Calculated properties

According to rVV10, ReSnS4 (C2/m) (remark: another spin order may be lower) has a total magnetic moment of 1.01 μB/formula unit.

According to r2SCAN meta-GGA, In3CuSr2 (Cm) has a total magnetic moment of 0.00 μB/formula unit.